Within r2SCAN, Zn8CS7 (space group Cm) (close pair) is found to have a shortest distance between the two C atoms of 3.317 Å.